Calculated properties

Crystal & Symmetry & Functional & Remark & Result \\
\hline
Cu$_2$Pb$_6$S$_6$Se$_2$Sr & #1 & r2SCAN & - & cell volume V 434.0 Å³; number of formula units Z 1; volume per atom 25.53 Å³ \\
Ag$_2$CaSiTe$_4$ & #121 & PET-OMat-S+D3(BJ) (machine-learned potential) & doubtful: it relaxed to a cell whose proportions differ from the given one's by over 8% & cell volume V (16 atoms) 504.9 Å³ \\
NaRbS$_4$Sc$_2$ & #187 & WC & - & cell volume V 173.1 Å³; number of atoms in the cell 8; volume per atom 21.64 Å³ \\
CaNb$_3$O$_8$ & #8 & PBEsol & - & cell volume V (Z = 2) 339.5 Å³; volume per atom 14.15 Å³ \\
beta-titanium & - & spline MEAM (force field) & - & cell volume V 35.02 Å³; number of atoms in the cell 2 \\
CdS$_2$SeZn$_2$ & #119 & LDA & - & cell volume V (Z = 2) 253.8 Å³ \\
B$_2$Se$_7$Tl$_2$ & #15 & r2SCAN & - & cell volume V 1175 Å³; number of formula units Z 4 \\
N$_2$NbV & #187 & SevenNet-l3i5 (machine-learned potential) & - & cell volume V (4 atoms) 39.93 Å³ \\
Al$_6$TaTi & #123 & PET-MAD-S 1.6 (machine-learned potential) & - & cell volume V (8 atoms) 124.9 Å³ \\
CCr$_2$Nb$_2$Ni$_2$ & #119 & PBE & - & cell volume V (Z = 8) 707.8 Å³ \\
SrCa6Si & P4/mmm & SevenNet-0 (machine-learned potential) & - & cell volume V 292.0 Å³; number of formula units Z 1 \\
K5Ag3F12 & R-3 & r2SCAN & - & cell volume V (hexagonal axes, Z = 3) 994.8 Å³; volume per atom 16.58 Å³ \\
hcp scandium & - & PET-OMAD-S (machine-learned potential) & - & cell volume V 47.26 Å³; number of atoms in the cell 2 \\
Al$_4$IrNiPt$_2$ & #42 & r2SCAN & - & cell volume V 434.9 Å³; number of atoms in the cell 32 \\
AlBrS$_4$Sb$_2$ & #12 & r2SCAN+rVV10 & - & cell volume V (Z = 2) 368.5 Å³ \\
Ge$_2$SiSn & #156 & r2SCAN & - & cell volume V (8 atoms) 200.0 Å³ \\
BaMgTe2O7 & Ama2 & PBE & - & cell volume V (44 atoms) 649.1 Å³ \\
Cd$_2$LaPd & #63 & r2SCAN & - & cell volume V (16 atoms) 371.7 Å³ \\
hcp cobalt & #194 & r2SCAN & - & cell volume V 21.25 Å³; number of atoms in the cell 2 \\
Co$_3$NiSi$_6$V$_2$ & #160 & PBEsol & - & cell volume V (hexagonal axes, 36 atoms) 464.8 Å³ \\
MgCrP2O7 & P-1 & r2SCAN+U & - & cell volume V (11 atoms) 127.9 Å³ \\
SSc$_2$Te & #160 & BEEF-vdW & - & cell volume V (hexagonal axes) 256.4 Å³; number of formula units Z 3 \\
Si$_2$Sn & #139 & GFN1-xTB (tight binding) & - & cell volume V (6 atoms) 100.4 Å³; volume per atom 16.74 Å³ \\
antifluorite beryllium carbide & - & BEEF-vdW & - & cell volume V (Z = 4) 81.12 Å³ \\
Se$_5$Ta$_2$ & #65 & r2SCAN & - & cell volume V 396.9 Å³; number of atoms in the cell 14 \\
Ti3Sn2N5 & C2/m & PBEsol & - & cell volume V 237.8 Å³; number of formula units Z 2 \\
BiInSn$_2$ & #122 & r2SCAN+rVV10 & - & cell volume V 589.6 Å³; number of atoms in the cell 16 \\
CuNi$_4$Pd$_3$ & #166 & r2SCAN & - & cell volume V (hexagonal axes, 24 atoms) 303.4 Å³ \\
scheelite-type hafnium germanate & - & r2SCAN0 & - & cell volume V (24 atoms) 243.6 Å³ \\
MgO$_3$Sn$_2$ & #62 & HSE06 & - & cell volume V (Z = 4) 379.9 Å³ \\
Ba$_2$YTaO$_6$ (barium yttrium tantalate) & #12 & WC & - & cell volume V 298.2 Å³; number of formula units Z 2 \\
YBiV2O8 & I-4m2 & PET-OMat-S+D3(BJ) (machine-learned potential) & - & cell volume V 336.7 Å³; number of atoms in the cell 24; volume per atom 14.03 Å³ \\